At the r2SCAN+rVV10 level, Os2SbO6 in P-31m shows a cell volume V of 97.92 Å³ and a number of formula units Z of 1.

At the DFT-PBEsol level, AlB2-type YB2 shows a cell volume V (3 atoms) of 35.48 Å³.

At the DFT-HSE06 level, Co3Pt2Fe3 in R-3m shows a cell volume V (hexagonal axes, Z = 3) of 318.9 Å³.

At the DFT-r2SCAN level, marshite (CuI) shows a cell volume V of 218.5 Å³, a number of formula units Z of 4 and a volume per atom of 27.31 Å³.

At the MACE-MPA-0 (machine-learned potential) level, GeBi2S2Te2 in I-4m2 shows a cell volume V (14 atoms) of 405.4 Å³.

At the DFT-PBEsol level, LiTaO3 in Cmcm shows a cell volume V (Z = 4) of 279.5 Å³ and a volume per atom of 13.97 Å³.

According to DFT-r2SCAN, LaAu3Si2 in P6/mmm has a cell volume V (Z = 1) of 117.5 Å³ and a volume per atom of 19.58 Å³.

According to r2SCAN+rVV10, Ga2CaSe4 in I-4 has a cell volume V (14 atoms) of 362.2 Å³ and a volume per atom of 25.87 Å³.